Ga₂BP₃ [I4̄m2, tetragonal], at the lattice parameters of Al₂BP₃ by HSE → calculated Eg 1.51 eV
manganese palladium phosphide MnPdP [P4/nmm, tetragonal], (100)-oriented surface, 3.6 Å thick layer by GGA-PBEsol (remark: doubtful) → N(E) within ~0.2 eV of EF 0.601 states/eV per atom
BaRhCoSb2 [I-4m2] by r²SCAN → magnetization M 0.35 Bohr magnetons per atom
KFe₂Mo₂O₁₀H₃ [C2/m, monoclinic] by r²SCAN+U shifted to the HSE06 gap → index of refraction along b at a wavelength of 589 nm 1.98, RI at 589 nm (20° from the c axis) 2.01, RI at 589 nm (vibration direction 46° from a) 2.10
non-crystalline O₄₅.₄₅Hf₁₈.₁₈Si₁₈.₁₈N₁₈.₁₈, native nitrogen interstitial (Nᵢ), averaged over sites by HSE (remark: this method missed its lab check in oxides; a learned potential made the glass; only 2 of 6 sites gave a value) → vertical charge transition level above the VBM, charge -2 to -1 0.26 eV, EC − Et, vertical transition -2 → -1 3.98 eV
Sr₂Ge₃Al₅ [P4̄m2, tetragonal] by GGA-PBEsol (remark: without LO-TO splitting) → ω_max(Γ) 324 cm-1
potassium praseodymium neodymium sulfide K₃PrNd₂S₆ [C2/m, monoclinic] by r²SCAN+rVV10 → nearest-neighbour Nd–S distance 2.86 angstrom, nearest-neighbour Pr–S distance 2.88 angstrom, nearest-neighbour K–S distance 3.19 angstrom
magnesium tantalum nickel antimonide Mg₂TaNi₃Sb₃ [Cc, monoclinic] by r²SCAN → second-order elastic constant C11 207 GPa, second-order elastic constant C12 62.9 GPa, second-order elastic constant C13 63.8 GPa, second-order elastic constant C22 208 GPa, second-order elastic constant C23 65.7 GPa, second-order elastic constant C33 209 GPa